Computed values

DFT-r2SCAN predicts that MgPd6As4 [P-6m2, No. 187] has an imaginary part of the interband dielectric function at 3 eV of 11 and an imaginary part of the interband dielectric function at 5 eV of 8.1.
r²SCAN+rVV10 predicts that K3Ce3SnSe8 [R-3m] has a magnetisation μ0M of 0.062 T and a degree of spin polarisation at the Fermi energy of 89 %.
DFT-r2SCAN gives MgZn4Al [F-43m, No. 216] an imaginary part of the interband dielectric function at 0.5 eV of 133, an imaginary part of the interband dielectric function at 0.75 eV of 198, an imaginary part of the interband dielectric function at 1 eV of 89, an imaginary part of the interband dielectric function at 1.25 eV of 63, an imaginary part of the interband dielectric function at 1.5 eV of 45 and an imaginary part of the interband dielectric function at 2 eV of 18.
HSE06 + spin-orbit coupling gives electrons in Ba2MoO3F4 [Cc, No. 9] a thermopower S with 1e+18 carriers/cm³ at 600 K of -754 uV/K, a thermopower S with 1e+19 carriers/cm³ at 600 K of -555 uV/K, a thermopower S with 1e+20 carriers/cm³ at 600 K of -357 uV/K and a thermopower S with 1e+21 carriers/cm³ at 600 K of -162 uV/K.